With PBEsol, we obtain for ScAgZn6 (P4/mmm) a unit-cell volume (Z = 1) of 121.9 Å³.

With r2SCAN+rVV10, we obtain for Pb₂BiNbO₆ (#38) a unit-cell volume of 330.3 Å³, a number of formula units Z of 2 and a volume per atom of 16.52 Å³.

Calculations on magnesium aluminium oxide (#160) with r2SCAN yield a unit-cell volume (hexagonal axes) of 1579 Å³, a number of formula units Z of 24 and a volume per atom of 9.400 Å³.

Calculations on TiSi₃₁ (#217) with r2SCAN yield a unit-cell volume (Z = 2) of 1310 Å³.

Calculations on La2CoO4 (I4/mmm) with PBEsol yield a unit-cell volume of 179.7 Å³, a number of formula units Z of 2 and a volume per atom of 12.83 Å³.

Calculations on Cu₂SnTe₃ (#44) with r2SCAN yield a unit-cell volume (12 atoms) of 344.5 Å³.

Calculations on Zr2CdAu (P21/m) with PET-OMat-S (machine-learned potential) yield a unit-cell volume (Z = 4) of 339.7 Å³.

Calculations on Rb₂Cu₃CoF₁₂ (#2) with r2SCAN+U yield a unit-cell volume of 261.4 Å³, a number of atoms in the cell of 18 and a volume per atom of 14.52 Å³.

Calculations on NbSi₂N₄ (#160) with r2SCAN yield a unit-cell volume (hexagonal axes) of 231.6 Å³, a number of atoms in the cell of 21 and a volume per atom of 11.03 Å³.

With SevenNet-0 (machine-learned potential), we obtain for Ba₂SeH₂ (#69) a unit-cell volume of 507.7 Å³ and a number of formula units Z of 4.

With PBEsol, we obtain for HfZrV2C3N (P2/m) a unit-cell volume of 166.3 Å³, a number of formula units Z of 2 and a volume per atom of 10.39 Å³.

Calculations on Co₆AlGe₆ (#191) with PBE yield a unit-cell volume of 171.3 Å³, a number of formula units Z of 1 and a volume per atom of 13.18 Å³.

Calculations on hcp elemental lithium (#194) with optB88-vdW yield a unit-cell volume (2 atoms) of 40.18 Å³.

Calculations on Nb₂B (#140) with r2SCAN+rVV10 yield a unit-cell volume (12 atoms) of 163.9 Å³ and a volume per atom of 13.66 Å³.

Calculations on TaC (P3m1) with PBEsol yield a unit-cell volume of 137.3 Å³ and a number of atoms in the cell of 10.

With PBEsol, we obtain for SiGe₃O₈ (#81) a unit-cell volume (12 atoms) of 188.6 Å³.

Calculations on HfPt₂Pb (#123) with PET-OMat-S (machine-learned potential) yield a unit-cell volume (4 atoms) of 78.31 Å³ and a volume per atom of 19.58 Å³.

With r2SCAN, we obtain for W₈Re₃C₆ (#164) a unit-cell volume (Z = 1) of 202.8 Å³ and a volume per atom of 11.93 Å³.

With PBE+D3(BJ), we obtain for Hf₂SSe₂Te (#8) a unit-cell volume (24 atoms) of 601.3 Å³ and a volume per atom of 25.06 Å³.

Calculations on trigonal elemental selenium (#154) with PBEsol yield a unit-cell volume of 72.35 Å³ and a number of atoms in the cell of 3.

Calculations on Cu₈Al (#139) with LDA yield a unit-cell volume (18 atoms) of 203.0 Å³.

With PET-OMAD-S (machine-learned potential), we obtain for 9R copper a unit-cell volume (hexagonal axes, 9 atoms) of 102.0 Å³.

Calculations on cooperite (platinous sulfide) with PW91 yield a unit-cell volume of 76.79 Å³ and a number of atoms in the cell of 4.

Calculations on HfWZr₂Si₄ (#25) with r2SCAN yield a unit-cell volume of 138.3 Å³ and a number of formula units Z of 1.